According to SevenNet-l3i5 (machine-learned potential), Fe3NiAs4 (Pm, monoclinic) has a unit-cell volume (8 atoms) of 107.9 Å³.